Simulation summary

- RbLi2YF6 (#12): DFT (r2SCAN) total spin moment 0.00 μB per formula unit
- RbFeSiO4 (P312): DFT (r2SCAN) total spin moment 0.00 μB per formula unit
- K4Te2(CO3) (#164): DFT (r2SCAN) total spin moment 0.00 μB per formula unit
- chromic arsenite (CrAsO3) (#148): r²SCAN+U total spin moment 0.00 μB per formula unit
- Co2NiP (#82): r²SCAN+rVV10 (remark: the magnetic order is undecided) total spin moment 1.1 μB per formula unit
- CdGa4Bi4S (#160): r²SCAN+rVV10 total spin moment 0.00 μB per formula unit
- ZrGeSi (#63): DFT (r2SCAN) total spin moment 0.00 μB per formula unit
- sodium chlorostannate (Na2SnCl6) (#58): hybrid DFT (HSE06) total spin moment 0.00 μB per formula unit